First-principles data

r²SCAN predicts that ZrAgZnSn (Pmmm) has a main component Vzz of the EFG tensor at Zr of -0.95 ×10²¹ V/m², an electric field gradient asymmetry η at the zirconium nucleus of 0.72, a Zr quadrupolar coupling magnitude of 4.06 MHz, a max. NQR freq. (Zr) of 1.12 MHz, a main component Vzz of the EFG tensor at Ag of 5.95 ×10²¹ V/m² and an electric field gradient asymmetry η at the silver nucleus of 0.33.